AlTiNbO6 [Pc] was studied in DFT-r2SCAN, where its cell volume V (Z = 2) equals 186.7 Å³ and its volume per atom equals 10.37 Å³. orthorhombic Ba3 P4 [Fdd2] was studied in r2SCAN+rVV10, where its cell volume V (Z = 8) equals 1670 Å³.